First-principles data

crystal; space group; case; theory; remark; result; experiment
Co5PtS8; F-43m; -; DFT (r2SCAN); -; "S_vib(50 K) 20 J/(mol K); S_vib(100 K) 78 J/(mol K); S_vib(200 K) 218 J/(mol K); S_vib(298 K) 332 J/(mol K); S_vib(600 K) 559 J/(mol K); S_vib(1000 K) 732 J/(mol K)"; -
Sr5Si3; I4/mcm; -; DFT (r2SCAN); -; "energy above the hull (EAH) 1 meV/atom; cohesion energy 3.36 eV per atom; N(E_F) 0.30 per eV per atom; Sommerfeld parameter γ from the bare DOS at E_F 5.60 mJ/(mol K²); mass density 3.36 g cm⁻³"; -
rock-salt ZrC; Fm-3m; -; DFT (r2SCAN); -; "linear CTE α_avg (300 K) 5.710 10⁻⁶/K; average Grüneisen parameter at 300 K 1.648; isobaric heat capacity at 300 K 38.12 J/(mol K); entropy at 298.15 K 33.48 J/(mol K)"; linear thermal expansion coefficient 6.73 10⁻⁶/K (293 to 1373 K), heat capacity 9.13 cal/(mol K) (298.15 K), standard entropy 7.96 cal/(mol K) (single crystal, 298.15 K)
MoVSeTe3; C2/m; ultrathin sheet, 2-layer slab; PBEsol+DMFT; -; coefficient of the T-linear term in the electronic heat capacity 14.568 mJ/(mol K²); -
PdIrGe; P4/nmm; -; PBEsol+DMFT; -; coefficient of the T-linear term in the electronic heat capacity 5.061 mJ/(mol K²); -
Ni2Pt2Cu; Immm; -; DFT (r2SCAN); -; "energy above the hull (EAH) 30 meV/atom; cohesion energy 5.02 eV per atom; N(E_F) 0.82 per eV per atom; Sommerfeld parameter γ from the bare DOS at E_F 9.70 mJ/(mol K²); mass density 14.82 g cm⁻³; spin-orbit-corrected formation energy per atom -0.098 eV per atom"; -
NiPtAl2; I-4m2; -; PBEsol+DMFT; -; coefficient of the T-linear term in the electronic heat capacity 2.452 mJ/(mol K²); -
RbFeCoP2; I-4m2; -; DFT (r2SCAN); -; "energy above the hull (EAH) 13 meV/atom; cohesion energy 3.91 eV per atom; N(E_F) 0.15 per eV per atom; Sommerfeld parameter γ from the bare DOS at E_F 1.75 mJ/(mol K²); mass density 4.50 g cm⁻³"; -
PdAs2 (palladium diarsenide); C2/c; -; DFT (r2SCAN); -; "S_vib(50 K) 9.6 J/(mol K); S_vib(100 K) 31.5 J/(mol K); S_vib(200 K) 69.9 J/(mol K); S_vib(298 K) 96.6 J/(mol K); S_vib(600 K) 147.0 J/(mol K); S_vib(1000 K) 184.8 J/(mol K)"; -
SrCu8As4; I4/m; -; DFT (r2SCAN); -; "energy above the hull (EAH) 0.0 meV/atom; cohesion energy 3.66 eV per atom; N(E_F) 0.28 per eV per atom; Sommerfeld parameter γ from the bare DOS at E_F 8.6 mJ/(mol K²); mass density 7.14 g cm⁻³"; -
WMoCSi; Pmm2; -; PBEsol+DMFT; -; coefficient of the T-linear term in the electronic heat capacity 4.708 mJ/(mol K²); -
Cu(NH3)2Br; C2/c; -; r2SCAN+rVV10; -; "heat capacity C_v at 50 K 44 J/(mol K); heat capacity C_v at 100 K 72 J/(mol K); heat capacity C_v at 200 K 101 J/(mol K); heat capacity C_v at 298 K 120 J/(mol K); heat capacity C_v at 600 K 159 J/(mol K); heat capacity C_v at 1000 K 189 J/(mol K)"; -
Zr6CoAl2; P-62m; -; DFT (r2SCAN); -; "energy above the hull (EAH) 9 meV/atom; cohesion energy 5.45 eV per atom; N(E_F) 0.99 per eV per atom; Sommerfeld parameter γ from the bare DOS at E_F 21.06 mJ/(mol K²); mass density 6.04 g cm⁻³"; density 6.08 g/cm³ (β1-K2UF6 type, X-ray density, X-ray powder diffraction)
TiPtSi; P63mc; -; PBEsol+DMFT; -; coefficient of the T-linear term in the electronic heat capacity 3.072 mJ/(mol K²); -
Ba2Mg(BO3)2; R-3m; -; DFT (r2SCAN); -; "S_vib(50 K) 18 J/(mol K); S_vib(100 K) 60 J/(mol K); S_vib(200 K) 145 J/(mol K); S_vib(298 K) 213 J/(mol K); S_vib(600 K) 364 J/(mol K); S_vib(1000 K) 493 J/(mol K)"; -
CaY2AlO; P4/mmm; -; DFT (r2SCAN); -; "energy above the hull (EAH) 26 meV/atom; cohesion energy 4.82 eV per atom; N(E_F) 0.39 per eV per atom; Sommerfeld parameter γ from the bare DOS at E_F 4.60 mJ/(mol K²); mass density 4.08 g cm⁻³"; -
Zn3(AsO4)2 (zinc orthoarsenate); P21/c; -; DFT (r2SCAN); -; "S_vib(50 K) 25 J/(mol K); S_vib(100 K) 81 J/(mol K); S_vib(200 K) 188 J/(mol K); S_vib(298 K) 277 J/(mol K); S_vib(600 K) 467 J/(mol K); S_vib(1000 K) 623 J/(mol K)"; -
La6GeAs3S2; C2/m; -; r2SCAN+rVV10; -; "energy above the hull (EAH) 15 meV/atom; cohesion energy 5.65 eV per atom; N(E_F) 0.22 per eV per atom; Sommerfeld parameter γ from the bare DOS at E_F 6.4 mJ/(mol K²); mass density 5.84 g cm⁻³"; -
SrCoF5; C2/c; -; r2SCAN+U; -; "heat capacity C_v at 50 K 37.1 J/(mol K); heat capacity C_v at 100 K 81.2 J/(mol K); heat capacity C_v at 200 K 130.2 J/(mol K); heat capacity C_v at 298 K 149.8 J/(mol K); heat capacity C_v at 600 K 167.3 J/(mol K); heat capacity C_v at 1000 K 172.2 J/(mol K)"; -
amorphous Si73P16B11 oxide; -; -; r2SCAN+rVV10; a learned potential made the glass; "vibrational entropy at 300 K 1.71 k_B per atom; ZPVE 108 meV/atom"; -
Cu5Sn4 with 2 of 15 Cu atoms replaced by Co; -; -; DFT (r2SCAN); -; "relative formation volume -7.68 %; formation enthalpy -0.0357 eV/atom; reaction energy for formation from competing phases 0.010 eV/atom"; -
Ta3TiPt2Al6; P3m1; -; PBEsol+DMFT; -; coefficient of the T-linear term in the electronic heat capacity 13.92 mJ/(mol K²); -
NbNi3P3; Pbam; -; PET-MAD, harmonic, on a structure that the potential relaxed and DFT didn't; -; "ω_upper/ω_lower of the lowest phonon gap (MLIP, 1 if none) 1; E_ZP (ML potential) 45.4 meV/atom; vibrational entropy at 298 K from a machine-learning potential 173.6 J/(mol K)"; -
KSbS2; C2/c; -; r2SCAN+rVV10; -; "heat capacity C_v at 50 K 35.2 J/(mol K); heat capacity C_v at 100 K 64.8 J/(mol K); heat capacity C_v at 200 K 87.2 J/(mol K); heat capacity C_v at 298 K 93.6 J/(mol K); heat capacity C_v at 600 K 98.0 J/(mol K); heat capacity C_v at 1000 K 99.2 J/(mol K)"; -